DFT results

Zr5ZnBi3 in P63/mcm
functional: DFT (r2SCAN)
energy above hull (E_hull): 0.0 meV per atom
atomisation energy per atom: 4.60 eV/atom
electronic density of states at the Fermi level N(E_F): 0.44 per eV per atom
band value of the electronic specific heat coefficient: 9.36 mJ/(mol K²)
crystallographic density D_x: 9.58 g/cm³
formation energy E_f calculated with spin–orbit coupling (SOC): -0.484 eV/atom

GeLaPd in I4_1md, #109
functional: DFT (r2SCAN)
energy above hull (E_hull): 7 meV per atom
atomisation energy per atom: 4.98 eV/atom
electronic density of states at the Fermi level N(E_F): 0.55 per eV per atom
band value of the electronic specific heat coefficient: 3.90 mJ/(mol K²)
crystallographic density D_x: 7.60 g/cm³

Ba5H4S2 in R-3m, #166
functional: r2SCAN+rVV10
energy above hull (E_hull): 56 meV per atom
atomisation energy per atom: 3.62 eV/atom
electronic density of states at the Fermi level N(E_F): 0.36 per eV per atom
band value of the electronic specific heat coefficient: 9.5 mJ/(mol K²)
crystallographic density D_x: 4.05 g/cm³

B2CuRh5Zn2 in P4/mbm, #127
functional: DFT (r2SCAN)
energy above hull (E_hull): 36 meV per atom
atomisation energy per atom: 4.99 eV/atom
electronic density of states at the Fermi level N(E_F): 0.38 per eV per atom
band value of the electronic specific heat coefficient: 8.9 mJ/(mol K²)
crystallographic density D_x: 9.98 g/cm³

BaPt2 in P6/mmm, #191
functional: DFT (r2SCAN)
energy above hull (E_hull): 17 meV per atom
atomisation energy per atom: 5.31 eV/atom
electronic density of states at the Fermi level N(E_F): 0.11 per eV per atom
band value of the electronic specific heat coefficient: 0.75 mJ/(mol K²)
crystallographic density D_x: 11.28 g/cm³
formation energy E_f calculated with spin–orbit coupling (SOC): -0.803 eV/atom

Au7Ga3 in P63mc
functional: DFT (r2SCAN)
energy above hull (E_hull): 27 meV per atom
atomisation energy per atom: 3.36 eV/atom
electronic density of states at the Fermi level N(E_F): 0.29 per eV per atom
band value of the electronic specific heat coefficient: 6.8 mJ/(mol K²)
crystallographic density D_x: 14.69 g/cm³
formation energy E_f calculated with spin–orbit coupling (SOC): -0.117 eV/atom

Hf2Ni9Cu in P4/mmm
functional: DFT (r2SCAN)
energy above hull (E_hull): 58 meV per atom
atomisation energy per atom: 5.16 eV/atom
electronic density of states at the Fermi level N(E_F): 0.54 per eV per atom
band value of the electronic specific heat coefficient: 15.4 mJ/(mol K²)
crystallographic density D_x: 10.95 g/cm³
formation energy E_f calculated with spin–orbit coupling (SOC): -0.285 eV/atom

CeO6U2 in P-3m1, #164
functional: r2SCAN+U
energy above hull (E_hull): 11 meV per atom
electronic density of states at the Fermi level N(E_F): 0.63 per eV per atom
band value of the electronic specific heat coefficient: 13.32 mJ/(mol K²)
crystallographic density D_x: 9.64 g/cm³
N(E_F) with SOC: 0.64 per eV per atom

CLaNi in P4_2/mmc, #131
functional: DFT (r2SCAN)
energy above hull (E_hull): 0.0 meV per atom
atomisation energy per atom: 5.73 eV/atom
electronic density of states at the Fermi level N(E_F): 0.37 per eV per atom
band value of the electronic specific heat coefficient: 2.61 mJ/(mol K²)
crystallographic density D_x: 6.71 g/cm³

MoW7 in R-3m, #166
functional: DFT (r2SCAN)
energy above hull (E_hull): 0.0 meV per atom
atomisation energy per atom: 7.68 eV/atom
electronic density of states at the Fermi level N(E_F): 0.37 per eV per atom
band value of the electronic specific heat coefficient: 7.04 mJ/(mol K²)
crystallographic density D_x: 18.08 g/cm³
formation energy E_f calculated with spin–orbit coupling (SOC): -0.001 eV/atom

Cu2GaZn3 in C2/m, #12
functional: DFT (r2SCAN)
energy above hull (E_hull): 45 meV per atom
atomisation energy per atom: 2.57 eV/atom
electronic density of states at the Fermi level N(E_F): 0.19 per eV per atom
band value of the electronic specific heat coefficient: 2.70 mJ/(mol K²)
crystallographic density D_x: 7.98 g/cm³

CMoNb in Fdd2, #43
functional: DFT (r2SCAN)
energy above hull (E_hull): 85 meV per atom
atomisation energy per atom: 6.92 eV/atom
electronic density of states at the Fermi level N(E_F): 0.46 per eV per atom
band value of the electronic specific heat coefficient: 3.24 mJ/(mol K²)
crystallographic density D_x: 8.46 g/cm³

Co3Ge in Pm-3m
functional: DFT (r2SCAN)
energy above hull (E_hull): 111 meV per atom
electronic density of states at the Fermi level N(E_F): 0.69 per eV per atom
band value of the electronic specific heat coefficient: 6.48 mJ/(mol K²)
crystallographic density D_x: 8.92 g/cm³

AlC2InTa4 in P-6m2, #187
functional: DFT (r2SCAN)
energy above hull (E_hull): 39 meV per atom
atomisation energy per atom: 7.15 eV/atom
electronic density of states at the Fermi level N(E_F): 0.38 per eV per atom
band value of the electronic specific heat coefficient: 7.20 mJ/(mol K²)
crystallographic density D_x: 12.41 g/cm³
formation energy E_f calculated with spin–orbit coupling (SOC): -0.525 eV/atom

AgNi4Pd5 in P4/mmm, #123
functional: DFT (r2SCAN)
energy above hull (E_hull): 48 meV per atom
atomisation energy per atom: 4.18 eV/atom
electronic density of states at the Fermi level N(E_F): 1.09 per eV per atom
band value of the electronic specific heat coefficient: 25.7 mJ/(mol K²)
crystallographic density D_x: 10.73 g/cm³

InMnPt2 in Pmmn, #59
functional: DFT (r2SCAN)
energy above hull (E_hull): 70 meV per atom
atomisation energy per atom: 4.87 eV/atom
electronic density of states at the Fermi level N(E_F): 0.25 per eV per atom
band value of the electronic specific heat coefficient: 2.32 mJ/(mol K²)
crystallographic density D_x: 14.28 g/cm³
formation energy E_f calculated with spin–orbit coupling (SOC): -0.588 eV/atom

InPd2SiSr in P4/nmm, #129
functional: DFT (r2SCAN)
energy above hull (E_hull): 0.0 meV per atom
atomisation energy per atom: 4.17 eV/atom
electronic density of states at the Fermi level N(E_F): 0.55 per eV per atom
band value of the electronic specific heat coefficient: 6.45 mJ/(mol K²)
crystallographic density D_x: 7.14 g/cm³

B3C4Tm4 in P-1, #2
functional: DFT (r2SCAN)
energy above hull (E_hull): 0.0 meV per atom
electronic density of states at the Fermi level N(E_F): 0.15 per eV per atom
band value of the electronic specific heat coefficient: 4.0 mJ/(mol K²)
crystallographic density D_x: 8.84 g/cm³

AlAu2Cu in P4/mmm, #123
functional: DFT (r2SCAN)
energy above hull (E_hull): 23 meV per atom
atomisation energy per atom: 3.82 eV/atom
electronic density of states at the Fermi level N(E_F): 0.25 per eV per atom
band value of the electronic specific heat coefficient: 2.40 mJ/(mol K²)
crystallographic density D_x: 13.24 g/cm³
formation energy E_f calculated with spin–orbit coupling (SOC): -0.256 eV/atom

NSc2YZn in P4/mmm, #123
functional: DFT (r2SCAN)
energy above hull (E_hull): 57 meV per atom
atomisation energy per atom: 4.70 eV/atom
electronic density of states at the Fermi level N(E_F): 0.56 per eV per atom
band value of the electronic specific heat coefficient: 6.55 mJ/(mol K²)
crystallographic density D_x: 4.64 g/cm³

Al2Si2Sr in P6_3/mmc, #194
functional: DFT (r2SCAN)
energy above hull (E_hull): 22 meV per atom
atomisation energy per atom: 4.00 eV/atom
electronic density of states at the Fermi level N(E_F): 0.11 per eV per atom
band value of the electronic specific heat coefficient: 1.30 mJ/(mol K²)
crystallographic density D_x: 2.90 g/cm³

CeEu2Si4 in Immm, #71
functional: DFT (r2SCAN)
energy above hull (E_hull): 0.0 meV per atom
atomisation energy per atom: 4.55 eV/atom
electronic density of states at the Fermi level N(E_F): 0.71 per eV per atom
band value of the electronic specific heat coefficient: 11.69 mJ/(mol K²)
crystallographic density D_x: 5.83 g/cm³

CrPdS2 in P6_3/mmc, #194
functional: DFT (r2SCAN)
energy above hull (E_hull): 216 meV per atom
atomisation energy per atom: 3.94 eV/atom
electronic density of states at the Fermi level N(E_F): 0.48 per eV per atom
band value of the electronic specific heat coefficient: 4.52 mJ/(mol K²)
crystallographic density D_x: 5.66 g/cm³

Cu4GaLa2Zn3 in P-4m2, #115
functional: DFT (r2SCAN)
energy above hull (E_hull): 53 meV per atom
atomisation energy per atom: 3.37 eV/atom
electronic density of states at the Fermi level N(E_F): 0.59 per eV per atom
band value of the electronic specific heat coefficient: 13.8 mJ/(mol K²)
crystallographic density D_x: 7.29 g/cm³